Simulation summary

| Crystal | Symmetry | Case | Method | Remark | Result |
|---|---|---|---|---|---|
| melt-quenched amorphous Ge$_{29}$Te$_7$S$_{64}$ | - | - | r2SCAN+rVV10 | a learned potential made the glass; this method failed its lab check; its conductivities tend to be low | k$_{AF}$ (T = 100 K) 0.151 W/m·K; k$_{AF}$ (T = 150 K) 0.170 W/m·K; k$_{AF}$ (T = 200 K) 0.180 W/m·K; k$_{AF}$ (T = 250 K) 0.186 W/m·K; k$_{AF}$ (T = 400 K) 0.194 W/m·K; k$_{AF}$ (T = 500 K) 0.196 W/m·K |
| monoclinic Ag1 F6 Ir1 Rb1 | C2 | 193Ir Mössbauer parameters | DFT-r2SCAN | - | Ir Mössbauer isomer shift with respect to iridium metal -1.71 mm/s |